First-principles data

crystal & space group & functional & result \\
\hline
TaVCN & P31m & PET-OMAD-S (machine-learned potential) & volume of the unit cell (Z = 3) 118.1 Å³ \\
PoSe & P4/mmm & PBEsol & volume of the unit cell (2 atoms) 58.50 Å³ \\
PtNi$_2$Pb & I$\bar{4}$m2 & r2SCAN & volume of the unit cell (Z = 2) 117.7 Å³ \\
Zn$_2$SSe & P3m1 & Stillinger-Weber (force field) & volume of the unit cell 85.70 Å³; number of formula units Z 1; volume per atom 21.42 Å³ \\
Ce$_3$Ga$_3$Ge$_2$O$_{10}$S$_3$ & P$\bar{6}$2c & PBE & volume of the unit cell 674.5 Å³; number of formula units Z 2 \\
B2 TiRu & - & r2SCAN & volume of the unit cell 28.84 Å³; number of atoms in the cell 2 \\
Hf$_2$NiS$_4$ & Cm & r2SCAN & volume of the unit cell 265.6 Å³; number of atoms in the cell 14 \\
SmPd2Al3 & P6/mmm & r2SCAN+rVV10 & volume of the unit cell 105.8 Å³; number of formula units Z 1 \\
NbMoN2 & P-6m2 & r2SCAN+D3(BJ) & volume of the unit cell 41.42 Å³; number of atoms in the cell 4 \\
Ni$_6$SnSb & P4/mmm & r2SCAN & volume of the unit cell (Z = 1) 100.3 Å³ \\
ferroelectric LiNbO3 & R3c & PBE & volume of the unit cell (hexagonal axes, 30 atoms) 326.8 Å³; volume per atom 10.89 Å³ \\
HoPdAl & P-62m & r2SCAN & volume of the unit cell (9 atoms) 175.2 Å³ \\
IrSbTe & Pmn2$_1$ & LAK & volume of the unit cell (6 atoms) 144.8 Å³ \\
PHCl$_8$ & Cm & r2SCAN+D4 & volume of the unit cell (Z = 2) 548.8 Å³ \\
fluorite-type barium dichloride & - & PET-MAD-S 1.6 (machine-learned potential) & volume of the unit cell (12 atoms) 395.4 Å³ \\
BaVAg$_6$ & P2$_1$/m & r2SCAN & volume of the unit cell (48 atoms) 1016 Å³; volume per atom 21.17 Å³ \\
layered Li2MnO3 & C2/m & r2SCAN+rVV10 & volume of the unit cell (Z = 4) 194.2 Å³ \\
ordered W$_{0.75}$Mo$_{0.25}$N & P$\bar{6}$m2 & HISS+SOC & volume of the unit cell (8 atoms) 79.29 Å³; volume per atom 9.912 Å³ \\
Pb2ZnO3 & P4mm & rev-vdW-DF2 & volume of the unit cell 215.4 Å³; number of formula units Z 2 \\
ZnTiP2O8 & C2/m & MACE-MPA-0 (machine-learned potential) & volume of the unit cell 301.9 Å³; number of atoms in the cell 24; volume per atom 12.58 Å³ \\
TlF (thallium monofluoride) & Fm$\bar{3}$m & HSEsol & volume of the unit cell (8 atoms) 169.5 Å³ \\
Sn$_2$Cd$_2$Se$_3$Te & C2/m & PBEsol & volume of the unit cell 407.4 Å³; number of formula units Z 2 \\
Ba$_4$Sr$_4$CaCd$_3$Mo$_4$O$_{24}$ & P$\bar{1}$ & r2SCAN & volume of the unit cell (40 atoms) 564.8 Å³ \\
SnTi2O & Cmmm & LDA & volume of the unit cell (8 atoms) 119.3 Å³; volume per atom 14.91 Å³ \\
BaSr$_2$CaSe$_2$S$_2$ & P2/m & PBEsol & volume of the unit cell 228.7 Å³; number of formula units Z 1 \\
Y$_4$Si$_3$Ge$_3$ & Cm & PET-OMAD-S (machine-learned potential) & volume of the unit cell 407.4 Å³; number of formula units Z 2; volume per atom 20.37 Å³ \\
Cu$_2$O (red copper oxide) & Pn$\bar{3}$m & r2SCAN & volume of the unit cell (6 atoms) 76.56 Å³ \\
CsAgCu$_2$Se$_2$ & C2/m & r2SCAN+rVV10 & volume of the unit cell 356.0 Å³; number of formula units Z 2 \\
EuYbCu$_2$Sb$_2$ & P$\bar{3}$m1 & r2SCAN & volume of the unit cell 140.8 Å³; number of atoms in the cell 6 \\
WIr$_4$Ag$_3$ & I4/mmm & TM & volume of the unit cell 243.1 Å³; number of formula units Z 2; volume per atom 15.20 Å³ \\
ordered MgHf$_{0.5}$Zr$_{0.5}$N$_2$ & P2/m & MS-PBEl & volume of the unit cell 91.21 Å³; number of atoms in the cell 8 \\
NbRh$_2$Zn & I4/mmm & r2SCAN+D3(BJ)+SOC & volume of the unit cell 114.8 Å³; number of atoms in the cell 8 \\